Computed values

AlMoB MAB phase (Cmcm, orthorhombic) by r2SCAN → magnitude of the Al quadrupole coupling constant 4.28 MHz, highest zero-field quadrupole resonance frequency of the Al nuclei 1.22 MHz, EFG tensor eigenvalue Vzz for B 0.32 ×10²¹ V/m², η of the EFG at B 0.62, magnitude of the B quadrupole coupling constant 0.313 MHz, highest zero-field quadrupole resonance frequency of the B nuclei 0.166 MHz
KAlH4 (Pnma) by r2SCAN → magnitude of the Al quadrupole coupling constant 1.34 MHz, highest zero-field quadrupole resonance frequency of the Al nuclei 0.387 MHz
AlZnAg2Sr (Imm2, orthorhombic) by r2SCAN → magnitude of the Zn quadrupole coupling constant 7.63 MHz, highest zero-field quadrupole resonance frequency of the Zn nuclei 2.28 MHz, EFG tensor eigenvalue Vzz for Al 1.15 ×10²¹ V/m², η of the EFG at Al 0.97, magnitude of the Al quadrupole coupling constant 4.08 MHz, highest zero-field quadrupole resonance frequency of the Al nuclei 1.09 MHz
VRb2S3 (Cmcm, orthorhombic) by r2SCAN+rVV10 → magnitude of the V quadrupole coupling constant 10.5 MHz, highest zero-field quadrupole resonance frequency of the V nuclei 2.25 MHz
TiCaBaO4 (P2_1/m, monoclinic) by r2SCAN → magnitude of the Ca quadrupole coupling constant 2.06 MHz, highest zero-field quadrupole resonance frequency of the Ca nuclei 0.437 MHz, EFG tensor eigenvalue Vzz for Ti -4.13 ×10²¹ V/m², η of the EFG at Ti 0.79, magnitude of the Ti quadrupole coupling constant 24.6 MHz, highest zero-field quadrupole resonance frequency of the Ti nuclei 4.93 MHz
Ga4In2Ca (Cmcm, orthorhombic) by r2SCAN → magnitude of the In quadrupole coupling constant 239 MHz, highest zero-field quadrupole resonance frequency of the In nuclei 39.1 MHz
In3Ni2Ti3 (P-62m, hexagonal) by r2SCAN → magnitude of the Ni quadrupole coupling constant 4.73 MHz, highest zero-field quadrupole resonance frequency of the Ni nuclei 2.37 MHz, EFG tensor eigenvalue Vzz for In -9.06 ×10²¹ V/m², η of the EFG at In 0.41, magnitude of the In quadrupole coupling constant 169 MHz, highest zero-field quadrupole resonance frequency of the In nuclei 27.8 MHz
ScMnCuSe3 (P2_1/m, monoclinic) by r2SCAN → magnitude of the Mn quadrupole coupling constant 15.1 MHz, highest zero-field quadrupole resonance frequency of the Mn nuclei 4.01 MHz, EFG tensor eigenvalue Vzz for Sc 0.79 ×10²¹ V/m², η of the EFG at Sc 0.04, magnitude of the Sc quadrupole coupling constant 4.21 MHz, highest zero-field quadrupole resonance frequency of the Sc nuclei 0.901 MHz